Computed values

DyAs in Fm-3m
functional: r²SCAN
calculated density: 8.07 g cm⁻³
E$_{hull}$ (compound itself excluded from the hull): -295 meV/atom
density of states at the Fermi level: 0.08 per eV per atom